Simulation summary

- Cs2TlPbBr6 [P21/c]: r²SCAN+rVV10 number of electrons in occupied 5p states per Cs atom 6.0, centre of gravity of the occupied Cs 5p states with respect to the Fermi energy -7.72 eV, number of electrons in occupied 6s states per Tl atom 1.6, centre of gravity of the occupied Tl 6s states with respect to the Fermi energy -4.63 eV, number of electrons in occupied 6p states per Tl atom 1.2, number of electrons in occupied 6s states per Pb atom 1.9
- Mg4Mn5Te3O18 [C2/c]: r²SCAN+U number of electrons in occupied 3d states per Mn atom 5.2, barycentre of the filled part of the Mn 3d band referenced to the valence band edge Ev -2.46 eV, number of electrons in occupied 5s states per Te atom 0.7, barycentre of the filled part of the Te 5s band referenced to the valence band edge Ev -10.69 eV, number of electrons in occupied 5p states per Te atom 1.2, barycentre of the filled part of the Te 5p band referenced to the valence band edge Ev -6.79 eV
- V₂Al₂O₇ [C2/c, monoclinic]: r²SCAN+U number of electrons in occupied 3p states per Al atom 0.6, barycentre of the filled part of the Al 3p band referenced to the valence band edge Ev -5.90 eV, number of electrons in occupied 3d states per V atom 3.0, barycentre of the filled part of the V 3d band referenced to the valence band edge Ev -4.12 eV, number of electrons in occupied 2p states per O atom 5.0, barycentre of the filled part of the O 2p band referenced to the valence band edge Ev -4.73 eV
- Zn₃Fe [P6₃/mmc, hexagonal]: DFT (r2SCAN) number of electrons in occupied 3d states per Fe atom 7.0, centre of gravity of the occupied Fe 3d states with respect to the Fermi energy -2.41 eV, number of electrons in occupied 3d states per Zn atom 10, centre of gravity of the occupied Zn 3d states with respect to the Fermi energy -7.67 eV
- CaPd4CuSn2 [R-3m]: DFT (r2SCAN) number of electrons in occupied 5p states per Sn atom 2.9, centre of gravity of the occupied Sn 5p states with respect to the Fermi energy -3.45 eV
- Sr3Cu2Ga4 [C2/m]: DFT (r2SCAN) number of electrons in occupied 3d states per Cu atom 9.8, centre of gravity of the occupied Cu 3d states with respect to the Fermi energy -2.94 eV, number of electrons in occupied 4s states per Ga atom 1.4, centre of gravity of the occupied Ga 4s states with respect to the Fermi energy -6.15 eV, number of electrons in occupied 4p states per Ga atom 2.7, centre of gravity of the occupied Ga 4p states with respect to the Fermi energy -1.86 eV
- C₁₅H₆BrF₄N [P1̄, triclinic]: r²SCAN+rVV10 number of electrons in occupied 4p states per Br atom 4.9, barycentre of the filled part of the Br 4p band referenced to the valence band edge Ev -2.86 eV, number of electrons in occupied 2p states per F atom 5.2, barycentre of the filled part of the F 2p band referenced to the valence band edge Ev -6.59 eV
- Zn₁₁RhCa [C2/m, monoclinic]: DFT (r2SCAN) number of electrons in occupied 4d states per Rh atom 8.9, centre of gravity of the occupied Rh 4d states with respect to the Fermi energy -2.58 eV, number of electrons in occupied 3d states per Zn atom 10, centre of gravity of the occupied Zn 3d states with respect to the Fermi energy -7.68 eV